With LAK, we obtain for A15 Mo3Si in Pm-3n an elastic constant C33 of 461 GPa, an elastic constant C44 of 116 GPa and an elastic constant C66 of 116 GPa. In the lab, it shows a C44 of 130 GPa (single crystal, nanoindentation).